Task: estimate the r2SCAN result for CuS3SbTl [Cmcm, orthorhombic].
Answer: formation energy per atom -0.29 eV atom⁻¹

Task: estimate the r2SCAN result for As2NbV [Pnma, orthorhombic].
Answer: formation energy per atom -0.64 eV atom⁻¹

Task: estimate the HSE06+D3 result for Cd2HgS3 [Cc, monoclinic].
Answer: formation energy per atom -0.57 eV atom⁻¹

Task: estimate the r2SCAN result for ScRhGe [Ima2].
Answer: formation energy per atom -1.06 eV atom⁻¹

Q: What does r2SCAN+U give for LaMn2O6Sr [Imm2, orthorhombic]?
A: The formation energy per atom is -2.80 eV atom⁻¹.

Task: estimate the r2SCAN result for a randomly substituted solid solution of Ti3Ga0.25Ge0.75C2 [P63/mmc, hexagonal].
Answer: formation energy per atom -0.95 eV atom⁻¹

Task: estimate the r2SCAN result for HfZrO [P31m].
Answer: formation energy per atom -1.94 eV atom⁻¹

Task: estimate the r2SCAN result for Y2Ni2Cu3 [C2/m].
Answer: formation energy per atom -0.23 eV atom⁻¹

Task: estimate the r2SCAN+rVV10 result for Ti5In2Sb [I4/mmm].
Answer: formation energy per atom -0.37 eV atom⁻¹

Task: estimate the r2SCAN+rVV10 result for LaPaRb2Te4 [P2/m, monoclinic].
Answer: formation energy per atom -1.43 eV atom⁻¹

Q: What does PBEsol give for Au4W [R-3m, rhombohedral]?
A: The formation energy per atom is 0.16 eV atom⁻¹.

Task: estimate the PBEsol result for AlCdSbSe [R3m, rhombohedral].
Answer: formation energy per atom -0.38 eV atom⁻¹